According to r2SCAN+rVV10, In2Se3-oct/InSe bilayer has a binding energy of 12.03 meV/Å², a spacing of 3.524 Å and an interface dipole of 0.123 eV. At the r2SCAN level, Ga3Pt2SnSr2 (Cm) shows a volume of 22.4 Å³/atom.